First-principles data

Q: What does r2SCAN+rVV10 give for C14H12InN5O8 (Aea2)?
A: The conduction-band mass along the layers is 23 m₀, the density-of-states mass of conduction electrons is 15 m₀, the CB effective density of states at 300 K is 1.5e+21 per cm³, the energy separation to the next conduction band is 0.00 eV, the hole effective mass m_h* is 7.6 m₀ and the intralayer hole effective mass is 5.7 m₀.

Q: What does r2SCAN+rVV10 give for Cs2I6In3Tl (C2/m)?
A: The In–I nearest-neighbor distance is 3.22 Å, the Tl–I nearest-neighbor distance is 3.38 Å and the Cs–I nearest-neighbor distance is 3.75 Å.

Task: estimate the DFT (r2SCAN) result for Au6Pd3Pt (P2_1/m).
Answer: N(E_F) 0.40 per eV per atom

Q: What does DFT (r2SCAN) give for MoNi4Ru (Cmcm)?
A: The main component V_zz of the EFG tensor at Mo is 0.66 ×10²¹ V/m², the Mo-site field-gradient asymmetry parameter is 0.48, the absolute value of the nuclear quadrupole coupling constant of molybdenum is 0.352 MHz, the highest NQR transition frequency for Mo is 0.101 MHz, the main component V_zz of the EFG tensor at Ru is 2.21 ×10²¹ V/m² and the Ru-site field-gradient asymmetry parameter is 0.54.